ZrTiFe2H2(010) surface (Amm2), 9.0 Å film by PBE → film thickness (nucleus to nucleus) 8.077 Å, minimum atomic pair distance r_min 1.603 Å